compound; symmetry; functional; result
Bi2 Cu3 K1 Rb2; R3̄m, rhombohedral; PBEsol; "unit-cell volume (hexagonal axes, Z = 3) 730.0 Å³; volume per atom 30.42 Å³"
Hf2 Nb1 Sb1; P4/mmm, tetragonal; PET-OMat-S (machine-learned potential); "unit-cell volume 83.48 Å³; number of formula units Z 1"
InGaAl2As2Sb2; Pm; PET-OMat-S+D3(BJ) (machine-learned potential); "unit-cell volume (8 atoms) 218.4 Å³; volume per atom 27.31 Å³"
Fe1 Ge1 O6 Ra2; P2₁, monoclinic; r2SCAN; "unit-cell volume 360.0 Å³; number of formula units Z 2"
In2 N8 Zr7; P6̄m2, hexagonal; r2SCAN; "unit-cell volume (17 atoms) 234.4 Å³; volume per atom 13.79 Å³"
Co3 Pd1 Si4; R3, rhombohedral; GFN1-xTB (tight binding); "unit-cell volume (hexagonal axes) 294.9 Å³; number of formula units Z 3; volume per atom 12.29 Å³"
Au7 Ge1 Si1; P3m1, trigonal; PBE; "unit-cell volume 161.9 Å³; number of formula units Z 1"
K4 Nb1 O12 Ta3; Im3̄m, cubic; vdW-DF2; "unit-cell volume 542.6 Å³; number of formula units Z 2"